At the the RPA on a reaction (on r2SCAN's orbitals, with some energies from r2SCAN) level, Ta5Ge3 (space group I4/mcm) (remark: from its rivals) shows an energy given off on taking up N2 by the RPA of 3.62 eV per molecule.